First-principles data

compound  space group  method  cell volume V (8 atoms) [Å³]
NaC  Immm  r2SCAN meta-GGA  140.7